Calculated properties

r2SCAN+rVV10 run on TlTmS2 (space group R-3m) finished: effective mass of holes in the a–b plane = 0.66 m₀, effective mass of holes in the c direction = 0.19 m₀
r2SCAN+rVV10 run on C20H12F6O4 (space group No. 2) finished: hole effective mass at 2 degrees from the crystallographic a direction = 5.6 m₀, hole mass 14° off the (010) normal = 26 m₀
r2SCAN+rVV10 run on Sn2P2O7 (space group C2/c) finished: hole effective mass at 5 degrees from the crystallographic a direction = 0.55 m₀, effective hole mass parallel to b = 0.61 m₀, effective mass of holes at 5° to the ab-plane normal = 1.8 m₀
r2SCAN+rVV10 run on SnBaLi2Se4 (space group No. 121) finished: effective mass of holes in the a–b plane = 0.64 m₀, effective mass of holes in the c direction = 1.6 m₀
r2SCAN+rVV10 run on CsSnH (space group P21/m) finished: effective hole mass parallel to b = 0.92 m₀, effective hole mass along a direction tilted 10° from the normal to the b–c plane = 1.3 m₀, hole mass 10° off the c-axis = 3.3 m₀
r2SCAN+rVV10 run on C10H12BN3O2 (space group No. 7) finished: effective hole mass parallel to b = 6.5 m₀, hole effective mass at 6 degrees from the crystallographic a direction = 8.7 m₀, effective mass of holes at 6° to the ab-plane normal = 32 m₀
DFT (r2SCAN) run on CN (space group No. 58) finished: effective hole mass parallel to b = 0.39 m₀, a-axis hole mass mh,a = 0.61 m₀, effective mass of holes in the c direction = 1.6 m₀
r2SCAN+rVV10 run on C16H8F4N2S2 (space group No. 14) finished: hole effective mass at 4 degrees from the crystallographic a direction = 3.8 m₀, effective hole mass parallel to b = 3.9 m₀, effective mass of holes at 4° to the ab-plane normal = 24 m₀
DFT (r2SCAN) run on ThTl2Li2S4 (space group No. 12) finished: effective mass of holes at 17° to the ab-plane normal = 0.35 m₀, effective hole mass parallel to b = 0.71 m₀, hole effective mass at 17 degrees from the crystallographic a direction = 0.97 m₀
DFT (r2SCAN) run on Dy4Ba3O9 (space group No. 155) finished: effective mass of holes in the a–b plane = 4.8 m₀, effective mass of holes in the c direction = 1.9 m₀
r2SCAN+rVV10 run on BaGeTe2 (space group C2/c) finished: effective mass of holes at 12° to the ab-plane normal = 0.17 m₀, hole effective mass at 12 degrees from the crystallographic a direction = 2.0 m₀, effective hole mass parallel to b = 5.7 m₀
r2SCAN+U+rVV10 run on MnGdCl6 (space group No. 5) finished: hole mass mh at 10 degrees from [101] = 0.99 m₀, effective hole mass parallel to b = 2.3 m₀, hole mass mh at 7 degrees from [10−1] = 23 m₀
r2SCAN+rVV10 run on C4H12Cl4S2Zr (space group No. 9) finished: hole mass mh at 2 degrees from [101] = 5.2 m₀, effective hole mass parallel to b = 10 m₀, hole mass mh at 19 degrees from [10−1] = 18 m₀
r2SCAN+rVV10 run on OsKCsBr6 (space group No. 5) finished: hole effective mass at 2 degrees from the crystallographic a direction = 15 m₀
r2SCAN+rVV10 run on ScRb3Sb2Te6 (space group No. 12) finished: effective hole mass parallel to b = 0.32 m₀, a-axis hole mass mh,a = 0.37 m₀
r2SCAN+U run on Mn4Ni2Zn3O12 (space group No. 15) finished: effective hole mass parallel to b = 3.7 m₀, a-axis hole mass mh,a = 5.3 m₀
r2SCAN+rVV10 run on YAgKBr5 (space group No. 15) finished: hole mass mh at 5 degrees from [10−1] = 2.1 m₀, effective hole mass parallel to b = 3.5 m₀, hole mass mh at 3 degrees from [101] = 5.6 m₀
r2SCAN+rVV10 run on AcSiS3 (space group No. 14) finished: effective hole mass along a direction tilted 2° from the normal to the b–c plane = 1.2 m₀, hole mass 2° off the c-axis = 1.6 m₀, effective hole mass parallel to b = 2.2 m₀
r2SCAN+rVV10 run on ordered BaTe0.75Se0.25 (space group No. 47) finished: effective hole mass parallel to b = 0.61 m₀, a-axis hole mass mh,a = 0.72 m₀, effective mass of holes in the c direction = 0.90 m₀
DFT (r2SCAN) run on langasite-type HfGa5La3O14 finished: effective mass of holes in the a–b plane = 7.3 m₀, effective mass of holes in the c direction = 2.1 m₀
r2SCAN+U+rVV10 run on Mn2K3I2Cl5 (space group No. 139) finished: effective mass of holes in the a–b plane = 4.3 m₀, effective mass of holes in the c direction = 2.3 m₀
r2SCAN+rVV10 run on MgNaRbBr4 (space group No. 11) finished: effective hole mass parallel to b = 0.56 m₀, hole effective mass perpendicular to the bc plane = 33 m₀
r2SCAN+rVV10 run on Na2Y(CO3)2(OH) (space group No. 15) finished: effective hole mass parallel to b = 17 m₀
DFT (r2SCAN) run on LaNpO6H2 (space group No. 2) finished: hole mass mh at 10 degrees from [01−1] = 1.6 m₀, hole mass mh at 15 degrees from [1−10] = 3.2 m₀, hole mass mh at 5 degrees from [111] = 16 m₀
r2SCAN+U run on Mn6OF11 (space group No. 5) finished: hole mass mh at 4 degrees from [101] = 3.5 m₀, effective hole mass parallel to b = 6.6 m₀, hole mass mh at 17 degrees from [10−1] = 10 m₀
r2SCAN+U+rVV10 run on MnCd2KBr8 (space group No. 2) finished: hole mass mh at 23 degrees from [1−1−1] = 0.79 m₀, hole mass mh at 13 degrees from [1−11] = 4.4 m₀, hole mass mh at 6 degrees from [110] = 7.1 m₀
r2SCAN+rVV10 run on TlAu4RbP2 (space group No. 82) finished: effective mass of holes in the a–b plane = 1.3 m₀, effective mass of holes in the c direction = 1.0 m₀
r2SCAN+U+rVV10 run on ZnMnBr4 (space group R-3m) finished: effective mass of holes in the a–b plane = 1.6 m₀, effective mass of holes in the c direction = 25 m₀
r2SCAN+rVV10 run on TmDyK2Te4 (space group No. 10) finished: a-axis hole mass mh,a = 0.36 m₀, effective hole mass parallel to b = 0.36 m₀, hole effective mass perpendicular to the ab plane = 2.3 m₀
r2SCAN+rVV10 run on InAgCl5 (space group No. 15) finished: effective hole mass parallel to b = 6.1 m₀, hole mass mh at 14 degrees from [10−1] = 18 m₀, hole mass mh at 7 degrees from [101] = 27 m₀
r2SCAN+rVV10 run on C18H48GeSi3Sn (space group R3) finished: effective mass of holes in the a–b plane = 16 m₀, effective mass of holes in the c direction = 13 m₀
r2SCAN+rVV10 run on SnBiNa2Br8 (space group No. 10) finished: hole mass mh at 2 degrees from [101] = 1.2 m₀, effective hole mass parallel to b = 6.3 m₀, m*h (∥ [10−1]) = 8.5 m₀